Formula & Space group & Case & Method & Remark & ΔH_sol at saturation [eV] & Solute relaxation volume [Å³ per solute atom] \\
\hline
NbAs & I41md & dilute W solute & r2SCAN & it replaces Nb & 0.38 & -3.3 \\